DFT results

At the PBEsol level, Pb2HfTiO6 (I4/m) shows a conventional cell volume of 257.5 Å³ and a number of formula units Z of 2.
According to r2SCAN+rVV10, orthorhombic uranyl bromide (UO2Br2) (No. 62) has a conventional cell volume (20 atoms) of 453.8 Å³.
According to r2SCAN, hexagonal MnTiP (No. 189) has a conventional cell volume of 116.2 Å³, a number of formula units Z of 3 and a volume per atom of 12.91 Å³.
According to r2SCAN, SrPd2Zn9 (I41/amd) has a conventional cell volume (48 atoms) of 780.0 Å³.